When MnIn₂GeO₆ in R3, no. 146 is calculated with r2SCAN+U, the Ge quadrupolar coupling constant CQ (absolute value) is 4.02 MHz and the frequency of the uppermost Ge NQR line is 0.669 MHz.
When Ti2VS4 in C2/m is calculated with r2SCAN, the C11 is 153 GPa, the C12 is 41.7 GPa, the C13 is 54.0 GPa, the C22 is 163 GPa, the C23 is 35.7 GPa and the C33 is 152 GPa.